{"formula": "hexagonal Mg(10-11) on a monoclinic Mg3P2O8(011) substrate", "xc": "r2SCAN+rVV10", "remark": "this method failed a lab check: work of separation", "work of separation [J/m²]": 0.54}
{"formula": "Ag2K2Br5", "sg": "P4/mmm, no. 123", "xc": "r2SCAN+rVV10", "computed band gap [eV]": 0.00}
{"formula": "Al3LaMg4", "sg": "P4/mmm, no. 123", "case": "-3% equibiaxial strain in (100)", "xc": "PET-MAD-S 1.6 (machine-learned potential)", "volume [Å³ per atom]": 23.0}
{"formula": "Rb2PbO3", "sg": "Pnma", "xc": "DFT-r2SCAN", "electrons per atom (filled shells, O 2p)": 5.0, "band centre from the valence band top (filled shells, O 2p) [eV]": -1.04}